Computed values

formula & symmetry & theory & remark & result \\
\hline
As$_{2}$Te$_{2}$S & R-3m, No. 166 & r²SCAN+rVV10 & without LO-TO splitting & highest Γ-point phonon frequency 232 cm^-1 \\
K$_{4}$Fe$_{2}$O$_{5}$ & P2$_{1}$/c, No. 14 & r²SCAN+U & - & K root mean square displacement (1D RMSD) at 0 K 0.060 angstrom; Fe root mean square displacement (1D RMSD) at 0 K 0.041 angstrom; O root mean square displacement (1D RMSD) at 0 K 0.064 angstrom \\
RbPbCl$_{3}$ & R-3c, No. 167 & HSE & - & mean atomic volume 35 Å^3/atom \\
Na$_{8}$ZrP$_{4}$ & Fd-3m, No. 227 & r²SCAN shifted to the HSE06 gap & - & static index of refraction (electronic only) 2.44; optical dielectric constant 5.97; n(589 nm) 2.83; optical absorption edge at 1 μm⁻¹ (direct transitions only) 2.47 eV; calculated absorption onset relative to the band gap 0.36 eV; optical absorption edge at 10 μm⁻¹ (direct transitions only) 2.65 eV \\
Zn$_{2}$Ta$_{2}$O$_{7}$ & C2/m, No. 12 & r²SCAN & - & formation energy per atom -2.5 eV/atom \\
SrCuP & P6$_{3}$/mmc, No. 194 & HSE & - & calculated E$_{g}$ (direct) 1.05 eV; calculated band gap with SOC 0.34 eV; calculated lowest direct bandgap including spin-orbit interaction 1.04 eV \\
GaAsSeS3 & P1 & r²SCAN+rVV10 & - & splitting of the top two valence bands 0.33 eV \\
Sr$_{4}$IrSn & C2/c, No. 15 & r²SCAN & - & avg. Bader charge (Sr) 1.16 e; avg. Bader charge (Ir) -2.16 e; avg. Bader charge (Sn) -2.47 e \\